Computed values

rhombohedral hafnium tantalum zirconium nitride Hf2TaZr3N6 (R32, rhombohedral) was studied in GGA-PBEsol, where its unit-cell volume (hexagonal axes) equals 410.3 Å³, its number of atoms in the cell equals 36 and its volume per atom equals 11.40 Å³. P-Ti3AlC was studied in SevenNet-l3i5 (machine-learned potential), where its unit cell volume (Z = 1) equals 73.10 Å³. CaMg2Sb2 (P-3m1) was studied in r²SCAN, where its unit cell volume (5 atoms) equals 142.7 Å³. DyZr3N2 (Imm2) was studied in r²SCAN, where its unit cell volume (Z = 2) equals 208.2 Å³ and its volume per atom equals 17.35 Å³. Within HSE12s, monoclinic intermetallic Ni3AgSn3 (Cm, monoclinic) is found to have a unit cell volume (14 atoms) of 239.4 Å³. monoclinic rubidium lanthanum bismuth selenide Rb2LaBiSe4 (P2/m, monoclinic) was studied in r²SCAN, where its unit cell volume (Z = 1) equals 266.5 Å³. Within PET-MAD-S 1.6 (machine-learned potential), tetragonal intermetallic VZn3Cu2 (P4/mmm, tetragonal) is found to have a unit-cell volume (Z = 1) of 76.49 Å³. Within PET-OMat-S (machine-learned potential), tetragonal intermetallic Co2Al3 (I4/mmm, tetragonal) is found to have a unit-cell volume (Z = 2) of 124.3 Å³. SnGeSc2Sb2S8 (C222) was studied in PET-MAD-S 1.6 (machine-learned potential), where its unit cell volume equals 633.2 Å³ and its number of atoms in the cell equals 28. rhombohedral In2Al5As4P3 (R3m, rhombohedral) was studied in GGA-PBEsol, where its cell volume V (hexagonal axes, 42 atoms) equals 975.8 Å³. monoclinic copper manganese fluoride CuMn2F9 (C2/m, monoclinic) was studied in r²SCAN+U, where its volume of the unit cell (Z = 2) equals 330.7 Å³. Within r²SCAN, rhombohedral intermetallic Sr2Mg15Zn2 (R-3m, rhombohedral) is found to have a unit cell volume (hexagonal axes, Z = 3) of 1406 Å³.